{"compound": "LiIr2Sb", "space_group": "Fm-3m, no. 225", "method": "DFT (r2SCAN)", "volume [Å3/atom]": 14.6}